Simulation summary

Compound, Symmetry, Theory, Spin-orbit split-off energy [eV], Energy separation of the spin-split valence bands [meV], Linear-in-k valence-band spin-splitting parameter [eV Å], Spin splitting of the conduction band [meV]
rhombohedral LaY2ScSe6 (lanthanum yttrium scandium selenide), "R3, No. 146", r2SCAN with spin–orbit coupling, 0.40, 0.00, 0.09, 2